Simulation summary

rhombohedral H3Cu2O3I in R-3m; DFT (PBEsol) (remark: doubtful); unit cell volume (hexagonal axes) 629.7 Å³; number of atoms in the cell 54
BaAg2BiAs in P4/nmm; DFT (r2SCAN); unit cell volume (Z = 2) 263.2 Å³
Pb2HfO4 in P42/mbc; r2SCAN+rVV10; conventional cell volume (28 atoms) 494.4 Å³
tetragonal TlV2NSe2 in P4/mmm; DFT (r2SCAN); cell volume V (6 atoms) 116.0 Å³; volume per atom 19.33 Å³
Y8Rh3Pd21 in P4/mmm; DFT (r2SCAN); cell volume (Z = 2) 1092 Å³
orthorhombic PbZn4S3Se2 in Imm2; DFT (PBEsol); unit cell volume (Z = 2) 458.3 Å³; volume per atom 22.91 Å³
trigonal Sc2O3 in P-3m1; DFT (r2SCAN); cell volume 54.94 Å³; number of formula units Z 1; volume per atom 10.99 Å³
orthorhombic LaNiSn in Pnma; DFT (r2SCAN); unit cell volume (12 atoms) 269.2 Å³
CoFe in Cmmm; MEAM (force field); unit cell volume 45.66 Å³; number of formula units Z 2
orthorhombic SrAgZn2Ga in Imm2; PET-OMAD-S (machine-learned potential); unit cell volume 203.6 Å³; number of atoms in the cell 10
tetragonal WO3 in P4/ncc; DFT (PBEsol); conventional cell volume 217.6 Å³; number of atoms in the cell 16
monoclinic Y2Th2GeTe5 in P2/m; r2SCAN+rVV10; unit cell volume 346.3 Å³; number of atoms in the cell 10; volume per atom 34.63 Å³
tetragonal TiCoRhAl in I-4m2; hybrid DFT (HSE06); volume of the conventional unit cell 107.5 Å³; number of atoms in the cell 8; volume per atom 13.43 Å³
tetragonal Mn4SiO10 in P-421m; r2SCAN+U; conventional cell volume (Z = 2) 268.2 Å³
CsCl-type LaZn in Pm-3m; DFT (PBEsol); unit cell volume (2 atoms) 50.25 Å³; volume per atom 25.13 Å³
rhombohedral Li2AcPuO6 in R-3; r2SCAN+U; unit-cell volume (hexagonal axes) 418.5 Å³; number of formula units Z 3